First-principles data

## NiSc₇I₁₂ (R3̄)
r2SCAN+rVV10 results
shear modulus: 18 GPa
Young's modulus: 43 GPa

## Ca2TeI2 (R-3m)
AK13 results
mean electronic relative permittivity: 3.860
long-wavelength refractive index (mean over directions): 1.965
birefringence (extraordinary less ordinary index): -0.104

## In₈GaSi (P1)
HISS results
remark: doubtful: the cell and its end members may not have kept one structure
energy of mixing from In4Ga and In4Si in the P-1 structure: 13.39 meV/atom

## MgAl₂Se₄ (R3̄m), selenium on the aluminum site
r2SCAN+rVV10 with HSE06 band edges results
remark: further charges may be stable
emission width at 300 K (electron capture at charge 0): 0.42 eV

## Tb2O2Te (I4/mmm)
HSE06 results
undoped Seebeck coefficient (900 K): 595 μV/K

## Cs₄Li₄Te₃Se (I4mm)
PET-MAD-S 1.6 (machine-learned potential) results
bulk modulus: 17 GPa

## RbPbAs (P6₃mc)
r2SCAN+rVV10 shifted to the HSE06 gap results
refractive index at 589 nm (across c): 4.15
refractive index at 589 nm (along c): 2.95

## Pd5Cu4Au4 (I4/m)
r2SCAN results
reflectance (450 nm): 55 %
reflectance (550 nm): 61 %
reflectance (633 nm): 64 %
reflectance (650 nm): 65 %

## BeS(100)/TbN(100)
r2SCAN+rVV10 results
work of separation: 2.00 J/m²
shortest distance across: 1.62 Å
interface dipole: 2.13 eV

## Ba₂MnS₃ (Pnma), at 600 K
r2SCAN+rVV10 results
frequency below which heat is carried in 100 nm grains (50%): 45 cm-1
frequency below which heat is carried in 100 nm grains (90%): 112 cm-1

## Pr₅Tl₃ (I4/mcm)
r2SCAN results
resistivity times mean free path along worst axis: 56.9 ×10⁻¹⁶ Ω m²
spin polarisation of current: -22 %

## HfPd₆Zn (P4/mmm)
r2SCAN results
mean Bader charge (Hf): 1.86 e
mean Bader charge (Pd): -0.40 e
mean Bader charge (Zn): 0.54 e

## Th₂Fe₂In (Cmmm), (111) slab
r2SCAN results
surface energy: 1.28 J/m²

## Be15Al4O21 (P31m)
r2SCAN results
energy of formation: -3.01 eV per atom

## LiGe (I4₁/a)
HSE06 + SOC results
undoped conductivity over relaxation time (300 K): 20 ×10¹⁸ per Ω m s
undoped conductivity over relaxation time (600 K): 24 ×10¹⁸ per Ω m s
undoped conductivity over relaxation time (900 K): 30 ×10¹⁸ per Ω m s

## KHPO₃F (P2₁)
r2SCAN results
nearest neighbours (H–O): 1.01 Å
nearest neighbours (P–O): 1.48 Å
nearest neighbours (P–F): 1.58 Å
nearest neighbours (K–O): 2.65 Å
nearest neighbours (K–F): 2.74 Å

## NaLaBe₂H₈ (P3̄)
r2SCAN results
quadrupole coupling size (La): 43.9 MHz
highest NQR line (La): 9.41 MHz
field gradient Vzz (Be): 0.42 ×10²¹ V/m²
field gradient's asymmetry (Be): 0.00
quadrupole coupling size (Be): 0.542 MHz
highest NQR line (Be): 0.271 MHz

## Ti12MnAl3 (P-6m2), j: 0.55, double counting: fixed, bands: pbesol, kelvin: 600
PBEsol+DMFT at 600 K with J = 0.55 eV and a fixed double counting results
magnetic ions' share of the states at the poorer edge of the gap by DMFT, taken as 0 if there is no gap or a wide band sets it: 0.00 %

## Ag3SnSe2S2 (C2)
r2SCAN+rVV10 results
computed band gap: 0.00 eV

## VPd6In (P4/mmm)
r2SCAN results
elastic constant (C11): 221 GPa
elastic constant (C12): 151 GPa
elastic constant (C13): 146 GPa
elastic constant (C33): 212 GPa
elastic constant (C44): 86.2 GPa
elastic constant (C66): 95.2 GPa

## AuZr6N4 (Cmcm)
r2SCAN results
plasma frequency: 3.00 eV
rms Fermi velocity: 3.64 ×10⁵ m/s
resistivity times mean free path: 21.9 ×10⁻¹⁶ Ω m²
lowest plasma frequency: 2.44 eV
highest plasma frequency: 3.49 eV
resistivity times mean free path along best axis: 16.4 ×10⁻¹⁶ Ω m²

## V₃Mo₃Ge₂ (R32), (101̄1) slab
PET-MAD, on structures that it relaxed and DFT didn't results
remark: on (10−11), next to V
barrier to splitting adsorbed H2O by a learned potential, which relaxed the structures: 0.35 eV
transition-state energy for splitting H2O by a learned potential, which relaxed the structures: -0.48 eV

## scheelite SrWO₄
r2SCAN0 results
static permittivity: 8.3
measured: static permittivity 8.1 (scheelite, ceramic, microwave frequency)

## Ga₇As₂Sb₅ (R3m)
r2SCAN results
lowest optical phonon at the zone centre (negative if imaginary): 29.10 cm⁻¹
mean lattice thermal conductivity at 300 K: 19.45 W/(m K)
lattice thermal conductivity across the c axis at 300 K: 20.70 W/(m K)
lattice thermal conductivity along the c axis at 300 K: 16.96 W/(m K)
mean lattice thermal conductivity at 300 K with a single isotope of each element: 19.83 W/(m K)